formula, space group, method, result
TlOsH2Br8, C2/m, r²SCAN+rVV10, E above hull 19 meV per atom; E_coh 2.65 eV per atom; density ρ 5.14 g/cc; formation energy per atom including spin-orbit coupling -0.344 eV per atom
rhombohedral Co2InO6Sn, #146, r²SCAN+U, E above hull 62 meV per atom; density ρ 6.80 g/cc; formation energy per atom including spin-orbit coupling -1.592 eV per atom
orthorhombic Bi2GaRb3, #72, r²SCAN+rVV10, E above hull 30 meV per atom; E_coh 2.20 eV per atom; density ρ 4.79 g/cc; formation energy per atom including spin-orbit coupling -0.427 eV per atom
PdGaF5, Immm, r²SCAN, E above hull 54 meV per atom; E_coh 3.83 eV per atom; density ρ 4.78 g/cc